BaV$_2$F$_{12}$ (space group Fd$\bar{3}$) was studied in hybrid DFT (HSE06), where its unit cell volume equals 4364 Å³ and its number of atoms in the cell equals 120.
CuVO$_4$ (space group Imma) was studied in r2SCAN+U, where its volume of the unit cell equals 260.9 Å³, its number of atoms in the cell equals 24 and its volume per atom equals 10.87 Å³.
silver tetrathiophosphate (Ag$_3$PS$_4$) (space group Pmn2$_1$) was studied in DFT (r2SCAN), where its unit-cell volume (16 atoms) equals 343.5 Å³.
Within DFT (r2SCAN), NaNbSi$_2$O$_7$·3H$_2$O (space group Cc) is found to have a unit cell volume (160 atoms) of 1557 Å³ and a volume per atom of 9.730 Å³.
HoMn6Sn6 (space group P6/mmm) was studied in DFT (r2SCAN), where its cell volume (13 atoms) equals 250.0 Å³ and its volume per atom equals 19.23 Å³.
Within MACE-MPA-0+D3(BJ) (machine-learned potential), ordered Hf$_{0.5}$Zr$_{0.5}$O$_2$ (space group I$\bar{4}$m2) is found to have a unit cell volume (12 atoms) of 173.1 Å³.
ordered CuTe$_{0.75}$Se$_{0.25}$ (space group Pmm2) was studied in DFT (r2SCAN), where its volume of the unit cell equals 183.8 Å³ and its number of atoms in the cell equals 8.
Within DFT (PBE), Ba$_2$RuTaO$_6$ (space group P4/mmm) is found to have a unit cell volume (10 atoms) of 136.5 Å³ and a volume per atom of 13.65 Å³.
Within GFN1-xTB (tight binding), ordered Sn$_{0.25}$Si$_{0.25}$Ge$_{0.5}$C (space group I2$_1$2$_1$2$_1$) is found to have a cell volume V of 391.9 Å³, a number of atoms in the cell of 32 and a volume per atom of 12.25 Å³.
magnesium thioaluminate (MgAl$_2$S$_4$) (space group Imma) was studied in DFT (r2SCAN), where its volume of the unit cell equals 649.0 Å³ and its number of atoms in the cell equals 28.
Within DFT (PBEsol), RuTlTeO$_6$ (space group P312) is found to have a volume of the conventional unit cell of 121.9 Å³ and a number of atoms in the cell of 9.
Within DFT (LDA), nickel diarsenide (NiAs$_2$) (space group C2/c) is found to have a unit cell volume of 200.2 Å³, a number of formula units Z of 4 and a volume per atom of 16.68 Å³.
CrMoNi$_8$ (space group P4/m) was studied in DFT (r2SCAN), where its volume of the unit cell equals 109.1 Å³, its number of atoms in the cell equals 10 and its volume per atom equals 10.91 Å³.
Within r2SCAN+rVV10, ordered Ga$_2$Al$_2$Ge$_{0.25}$Si$_{0.75}$Sb$_2$Te (space group P222) is found to have a cell volume (32 atoms) of 876.5 Å³.
CaAl$_2$P$_2$ (space group R$\bar{3}$m) was studied in PET-OMAD-S (machine-learned potential), where its volume of the unit cell (hexagonal axes) equals 314.0 Å³ and its number of atoms in the cell equals 15.
Within hybrid DFT (HSE06), CuZn$_2$GaTe$_4$ (space group I$\bar{4}$) is found to have a unit cell volume of 453.1 Å³ and a number of formula units Z of 2.
Within r2SCAN+rVV10, KNa2PO4 (space group P-1) is found to have a cell volume (Z = 2) of 217.8 Å³.
Within r2SCAN+rVV10, Sn2SbTe (space group I41/amd) is found to have a unit cell volume (16 atoms) of 476.3 Å³.
Within MS-PBEl, CoAl$_2$ (space group Fm$\bar{3}$m) is found to have a conventional cell volume (Z = 4) of 178.2 Å³.
Ag2MnSbS4 (space group Pmn21) was studied in DFT (r2SCAN), where its conventional cell volume (16 atoms) equals 380.6 Å³.
La$_3$C$_2$I (space group P$\bar{3}$m1) was studied in DFT (PBEsol), where its volume of the conventional unit cell (6 atoms) equals 145.8 Å³.
ordered GaAs$_{0.875}$Sb$_{0.125}$ (space group I$\bar{4}$2m) was studied in PET-OMat-S (machine-learned potential), where its conventional cell volume (32 atoms) equals 785.9 Å³.
PtNiGeSi (space group P2$_1$/m) was studied in PET-OMat-S (machine-learned potential), where its volume of the unit cell (8 atoms) equals 117.2 Å³ and its volume per atom equals 14.65 Å³.
Zr$_2$FeGe (space group P2$_1$/m) was studied in r2SCAN+rVV10, where its conventional cell volume equals 141.2 Å³, its number of formula units Z equals 2 and its volume per atom equals 17.65 Å³.